First-principles data

## monoclinic Na3Pb2NpSe6 [C2/m]
r²SCAN+rVV10 results
magnetic moment: 2.43 μB/formula unit

## monoclinic NaIn4Ru3O14 [C2]
r2SCAN results
magnetic moment: 0.00 μB/formula unit